Simulation summary

compound	symmetry	method	Rb 4p electron count per atom (filled states)	occupied Rb 4p band center relative to the valence band maximum [eV]	H 1s electron count per atom (filled states)	occupied H 1s band center relative to the valence band maximum [eV]
RbFrH2	P4/mmm	r2SCAN+rVV10	6.0	-11.39	1.6	-0.89